Computed values

We ran PET-MAD-S 1.6 (machine-learned potential) on Hg4MgS4Te (Imm2) and found that its wavenumber of the lowest-lying optical phonon at the Brillouin zone centre (negative if imaginary) is 17.25 cm-1.

When Eu₂GeRuO₈ (No. 1) is calculated with r²SCAN shifted to the HSE06 gap, the long-wavelength index of refraction is 2.40, the high-frequency dielectric constant ε∞ is 5.78, the refractive index n (λ = 589 nm) is 2.87, the zero-frequency electronic birefringence Δn(0) is 0.201, the birefringence at a wavelength of 589 nm is 0.416 and the direct-transition absorption onset at α = 1 × 10⁴ cm⁻¹ is 2.38 eV.